DFT results

| formula | space group | case | functional | remark | result |
|---|---|---|---|---|---|
| AmTiSbO6 | P312, No. 149 | - | DFT-HSE06 | - | calculated bandgap 3.09 eV |
| ScWN3 | R3c, No. 161 | N on the W site | r2SCAN with HSE06 band edges | - | (-/3+) charge transition level above the VBM 1.49 eV; (-/3+) charge transition level below the CBM 0.95 eV |
| SnGe4Si9 | R3m | neutral Si vacancy (site 5 of 9), 42-atom cell | DFT-HSE06 | - | density of states N(E) averaged over approximately EF ± 0.4 eV 0.114 states/eV per atom |
| LuHCl | R-3m, No. 166 | - | r2SCAN + SOC | The undoped crystal's own electrons and holes change the coefficient by 10 μV/K or more up to 10²⁰ per cm³ at 300 K, up to 10²⁰ at 600 K and up to 10²⁰ at 900 K, and the second set's often at heavier doping and lower temperature too. Those values, of which some even have their sign reversed, hang on the overlap, and on giving electrons and holes the same relaxation time. r2SCAN can close a real gap. HSE06 gives these bands no gap | intrinsic Saa(300 K) -23 uV/K; intrinsic Saa(600 K) -32 uV/K; intrinsic Saa(900 K) -34 uV/K; intrinsic Scc(300 K) -36 uV/K; intrinsic Scc(600 K) -72 uV/K; intrinsic Scc(900 K) -95 uV/K |
| WMoIrAl | F-43m, No. 216 | - | DFT-r2SCAN | - | minimum optical phonon frequency ω_min at the Γ point (imaginary modes negative) 134.4 cm^-1 |
| PbCdIn2I6 | R3 | - | r2SCAN+rVV10 | - | nearest-neighbour Cd–I distance 2.95 Å; nearest-neighbour Pb–I distance 3.16 Å; nearest-neighbour In–I distance 3.46 Å |
| Mg2CdZnSe4 | I-42m, No. 121 | - | r2SCAN+rVV10 | - | E_above_hull 20 meV per atom; crystal binding energy relative to isolated atoms 3.29 eV atom⁻¹; D_calc 4.39 g cm⁻³ |
| cubic Sc2O3 | Ia-3 | vacancy of O next to interstitial H | PBE0 | the atom fills the vacancy | (+/3+) charge transition level above the VBM 2.56 eV; (0/+) charge transition level above the VBM 5.51 eV; (-/0) charge transition level above the VBM 5.52 eV |
| BaIrGa3 | Pm-3m, No. 221 | - | DFT-r2SCAN | - | formation energy per atom -0.53 eV atom⁻¹ |
| ordered ferroelectric HfZrO4 | - | diffusion of interstitial H, singly positive | DFT-HSE06 | this method missed its lab check | barrier height for (0 1 0) in-plane migration 0.85 eV |
| CaFeOSe | Pnma, No. 62 | - | DFT-r2SCAN | - | Néel temperature 231 K; mean-field transition temperature TMF 575 K; Curie–Weiss temperature -466 K; energy width of the spin-wave spectrum 82 meV; speed of the fastest magnons 30 km/s; slowest magnon speed 8.9 km/s |
| Hf3AlN2 | P6_3/mmc, No. 194 | neutral Hf on the Al site, 48-atom cell | DFT-PBEsol | - | density of states N(E) averaged over approximately EF ± 0.4 eV 0.354 states/eV per atom |
| Sc3AlC4 | Immm, No. 71 | - | DFT-PBEsol | - | D_calc 3.85 g cm⁻³; energy above the convex hull of competing phases -42 meV per atom; total DOS at the Fermi energy 0.23 per eV per atom |
| TaCuGe | Pnma, No. 62 | neutral vacancy on the Ta sublattice, 24-atom cell, from the pure elements | PET-MAD-S 1.6 (machine-learned potential) | - | ΔEf 1.26 eV |
| CsLiSnTe2 | C2/m, No. 12 | - | r2SCAN+rVV10 | - | calculated direct band gap 1.24 eV; calculated band gap with SOC 1.13 eV |
| K4Re2OCl10 | I4/mmm | - | r2SCAN+rVV10 | - | highest magnetic moment on any atom 1.05 μB; magnetization 0.00 T; ferromagnetic stabilization energy relative to the lowest competing magnetic order -299 meV per magnetic atom |